{"compound": "InUBr6", "space_group": "C2/m", "method": "HSE06", "calculated minimum direct band gap [eV]": 1.49}
{"compound": "Cs2MgGe4", "space_group": "F-43m", "method": "HSE06", "calculated minimum direct band gap [eV]": 1.72}
{"compound": "LiSrBO3", "space_group": "P2_1/c", "system": "structure relaxed at the r²SCAN level", "method": "G₀W₀@r2SCAN", "calculated minimum direct band gap [eV]": 7.78}
{"compound": "MgV2O2F6", "space_group": "C2", "method": "r2SCAN+U", "calculated minimum direct band gap [eV]": 1.61}
{"compound": "KGd3O2NBr3", "space_group": "Fmmm", "method": "HSE06", "calculated minimum direct band gap [eV]": 2.79, "calculated band gap in the presence of spin-orbit coupling [eV]": 2.78}
{"compound": "RbPuSiS4", "space_group": "P-1", "method": "HSE06", "calculated minimum direct band gap [eV]": 2.89}
{"compound": "Al2AmCl8", "space_group": "P2/c", "method": "HSE06", "calculated minimum direct band gap [eV]": 3.07, "calculated band gap in the presence of spin-orbit coupling [eV]": 2.42}
{"compound": "AgMgCl4", "space_group": "P21/c", "method": "HSE06", "calculated minimum direct band gap [eV]": 1.53}
{"compound": "cerussite (PbCO3)", "space_group": "Pnma", "method": "r2SCAN, corrected for spin-orbit coupling", "calculated minimum direct band gap [eV]": 3.63, "measured": "band gap = 4.4 eV"}
{"compound": "AgRhSe2", "space_group": "R-3m", "method": "HSE06", "calculated minimum direct band gap [eV]": 1.69, "calculated band gap in the presence of spin-orbit coupling [eV]": 0.78}
{"compound": "Ge(SO4)2", "space_group": "R3", "method": "HSE06", "calculated minimum direct band gap [eV]": 5.02, "calculated band gap in the presence of spin-orbit coupling [eV]": 5.01}
{"compound": "BeSnAsP", "space_group": "Cc", "method": "GW (G₀W₀@r2SCAN)", "calculated minimum direct band gap [eV]": 1.71, "Z(VBM)": 0.78, "QP renormalization factor Z_CBM": 0.79, "calculated band gap in the presence of spin-orbit coupling [eV]": 1.53, "calculated direct band gap with SOC [eV]": 1.66}
{"compound": "NpPuBr5", "space_group": "P21/m", "method": "HSE06", "calculated minimum direct band gap [eV]": 0.72}
{"compound": "BaMgSiO4", "space_group": "P6_3", "method": "HSE06", "calculated minimum direct band gap [eV]": 5.90, "calculated band gap in the presence of spin-orbit coupling [eV]": 5.90}
{"compound": "MgHg2Te3", "space_group": "Cmc2_1", "method": "HSE06", "calculated minimum direct band gap [eV]": 1.12, "calculated band gap in the presence of spin-orbit coupling [eV]": 0.83, "calculated direct band gap with SOC [eV]": 0.83}
{"compound": "C6H14Ge3N2O6", "space_group": "P2_12_12", "method": "HSE06", "calculated minimum direct band gap [eV]": 5.54, "calculated band gap in the presence of spin-orbit coupling [eV]": 5.53}